monoclinic iron niobium oxide (FeNbO₄) (C2/m), temperature: 600 K; r2SCAN+U; a-axis κph within one 100 nm crystallite: 2.9 W/m·K; single-grain lattice thermal conductivity κl (b axis, 100 nm grain): 4.6 W/m·K; intragrain lattice thermal conductivity along c for a grain size of 100 nm: 2.9 W/m·K
AgSbO3 (C2/m), at 300 K; DFT-r2SCAN; a-axis κph within one 100 nm crystallite: 3.0 W/m·K; single-grain lattice thermal conductivity κl (b axis, 100 nm grain): 2.2 W/m·K; intragrain lattice thermal conductivity along c for a grain size of 100 nm: 1.4 W/m·K
triclinic strontium bismuth vanadium oxide (SrBiVO₅) (P-1), temperature: 300 K; DFT-r2SCAN; a-axis κph within one 100 nm crystallite: 2.0 W/m·K; single-grain lattice thermal conductivity κl (b axis, 100 nm grain): 1.7 W/m·K; intragrain lattice thermal conductivity along c for a grain size of 100 nm: 2.2 W/m·K
monoclinic magnesium zinc selenide (MgZn₂Se₃) (Cc), temperature: 300 K; DFT-r2SCAN; a-axis κph within one 100 nm crystallite: 5.3 W/m·K; single-grain lattice thermal conductivity κl (b axis, 100 nm grain): 4.7 W/m·K; intragrain lattice thermal conductivity along c for a grain size of 100 nm: 5.5 W/m·K
tetragonal nickel rhodium tantalum oxide (NiRhTaO₆) (P4₂nm), temperature: 600 K; r2SCAN+U; a-axis κph within one 100 nm crystallite: 2.4 W/m·K; single-grain lattice thermal conductivity κl (b axis, 100 nm grain): 2.4 W/m·K; intragrain lattice thermal conductivity along c for a grain size of 100 nm: 2.4 W/m·K
trigonal BaZnBe₂(BO₃)₂F₂ (P-3), temperature: 600 K; DFT-r2SCAN; a-axis κph within one 100 nm crystallite: 3.2 W/m·K; single-grain lattice thermal conductivity κl (b axis, 100 nm grain): 3.2 W/m·K; intragrain lattice thermal conductivity along c for a grain size of 100 nm: 1.2 W/m·K
monoclinic La₂N₂S (C2/c), temperature: 300 K; DFT-r2SCAN; a-axis κph within one 100 nm crystallite: 2.0 W/m·K; single-grain lattice thermal conductivity κl (b axis, 100 nm grain): 2.6 W/m·K; intragrain lattice thermal conductivity along c for a grain size of 100 nm: 2.5 W/m·K
tetragonal CuInGeSe₄ (I-4), temperature: 300 K; r2SCAN+rVV10; a-axis κph within one 100 nm crystallite: 2.1 W/m·K; single-grain lattice thermal conductivity κl (b axis, 100 nm grain): 2.1 W/m·K; intragrain lattice thermal conductivity along c for a grain size of 100 nm: 3.2 W/m·K
monoclinic cesium gadolinium molybdenum oxide (CsGdMo₂O₈) (P2/c), temperature: 600 K; DFT-r2SCAN; a-axis κph within one 100 nm crystallite: 0.49 W/m·K; single-grain lattice thermal conductivity κl (b axis, 100 nm grain): 0.84 W/m·K; intragrain lattice thermal conductivity along c for a grain size of 100 nm: 1.1 W/m·K
inverse spinel NiAl₂O₄ (P4₁22), temperature: 300 K; r2SCAN+U; a-axis κph within one 100 nm crystallite: 12 W/m·K; single-grain lattice thermal conductivity κl (b axis, 100 nm grain): 12 W/m·K; intragrain lattice thermal conductivity along c for a grain size of 100 nm: 13 W/m·K
monoclinic KBaB₅O₉ (P2₁/c), temperature: 300 K; DFT-r2SCAN; a-axis κph within one 100 nm crystallite: 2.0 W/m·K; single-grain lattice thermal conductivity κl (b axis, 100 nm grain): 1.3 W/m·K; intragrain lattice thermal conductivity along c for a grain size of 100 nm: 0.76 W/m·K
monoclinic CsInP₂O₇ (P2₁/c), temperature: 300 K; DFT-r2SCAN; intragrain lattice thermal conductivity along c for a grain size of 100 nm: 0.83 W/m·K